First-principles data

Crystal  Space group  Theory  Remark  Result
CuZn2WAs4  I-42m  rev-vdW-DF2  -  unit cell volume (16 atoms) 366.7 Å³; volume per atom 22.92 Å³
Sc3RhGa2  P4/mmm  PET-OMat-S (machine-learned potential)  doubtful: it relaxed to a cell whose proportions differ from the given one's by over 8%  unit cell volume (6 atoms) 110.1 Å³
rock-salt PbTe  Fm-3m  PBE  -  unit cell volume (Z = 4) 282.3 Å³
RbS5SbSc2  C2/m  r²SCAN+rVV10  -  unit cell volume (Z = 4) 901.8 Å³
AgB2Li2  P-6m2  r2SCAN  -  unit cell volume (Z = 1) 58.70 Å³
GaN2Y  I41/amd  PBE  -  unit cell volume 203.1 Å³; number of formula units Z 4
AlAsGaIn2P3  Cm  r2SCAN  -  unit cell volume 376.8 Å³; number of formula units Z 2; volume per atom 23.55 Å³
skutterudite CeFe4P12  -  PBE+D3  -  unit cell volume 456.3 Å³; number of atoms in the cell 34
CsSe3  P-1  PET-OMat-S+D3(BJ) (machine-learned potential)  -  unit cell volume (Z = 4) 545.1 Å³; volume per atom 34.07 Å³
S2TeZn3  Cmc21  r2SCAN  -  unit cell volume 533.8 Å³; number of atoms in the cell 24
Al7N2P4As  R3m  PBEsol  -  unit cell volume (hexagonal axes) 742.3 Å³; number of formula units Z 3
Cu7In  Fm-3m  LDA  -  unit cell volume 388.2 Å³; number of atoms in the cell 32